DFT results

We ran DFT-r2SCAN on tetragonal GdMgSn [I4/mmm] and found that its volume of the conventional unit cell is 312.6 Å³ and its number of formula units Z is 4.
When trigonal AsTe₄I [P3m1] is calculated with r²SCAN+rVV10, the volume of the conventional unit cell is 197.6 Å³ and the number of atoms in the cell is 6.
We ran r²SCAN+rVV10 on rhombohedral Zr₂AsSe₂ [R3̄m] and found that its volume of the conventional unit cell (hexagonal axes, Z = 3) is 349.5 Å³.
When tetragonal In₂GaTe₂S [P4mm] is calculated with r²SCAN+D3(BJ), the volume of the conventional unit cell (6 atoms) is 171.0 Å³.
When rhombohedral strontium tin oxide (SrSnO₃) [R3̄c] is calculated with vdW-DF3-opt1, the volume of the conventional unit cell (hexagonal axes) is 399.9 Å³, the number of atoms in the cell is 30 and the volume per atom is 13.33 Å³.
When orthorhombic PbTi₂O₅ [Pmmn] is calculated with PET-MAD-S 1.6 (machine-learned potential), the volume of the conventional unit cell (Z = 2) is 213.0 Å³.
When GeSiS2O2 [C2] is calculated with DFT-r2SCAN, the volume of the conventional unit cell is 230.8 Å³ and the number of formula units Z is 2.
We ran MACE-MPA-0 (machine-learned potential) on tetragonal LaTi₂PdRh [I4mm] and found that its volume of the conventional unit cell (10 atoms) is 207.0 Å³.
When orthorhombic Cs₂Rb₃KBr₆ [Cmmm] is calculated with PBE+D3(BJ), the volume of the conventional unit cell (Z = 2) is 861.0 Å³.
We ran DFT-PBEsol on monoclinic Ge₃SeTe₂ [C2/c] and found that its volume of the conventional unit cell (24 atoms) is 583.4 Å³.
We ran SevenNet-l3i5 (machine-learned potential) on rhombohedral Sc₃AlO₆ [R32] and found that its volume of the conventional unit cell (hexagonal axes) is 667.0 Å³ and its number of atoms in the cell is 60.
We ran r²SCAN+rVV10 on tetragonal EuNi₄As₂ [P4₂/mnm] and found that its volume of the conventional unit cell (14 atoms) is 198.0 Å³ and its volume per atom is 14.14 Å³.
We ran PET-OMAD-S (machine-learned potential) on monoclinic InAl₃N₄ [Cm] and found that its volume of the conventional unit cell is 186.3 Å³ and its number of formula units Z is 2.
When cubic LiMgPtAl [F4̄3m] is calculated with DFT-r2SCAN, the volume of the conventional unit cell is 238.1 Å³ and the number of atoms in the cell is 16.
When Ti3IrGa5 [P-62m] is calculated with DFT-r2SCAN, the volume of the conventional unit cell (Z = 1) is 141.4 Å³ and the volume per atom is 15.71 Å³.
When tetragonal Na₂CdSbH [P4/mmm] is calculated with rev-vdW-DF2, the volume of the conventional unit cell (Z = 1) is 98.94 Å³ and the volume per atom is 19.79 Å³.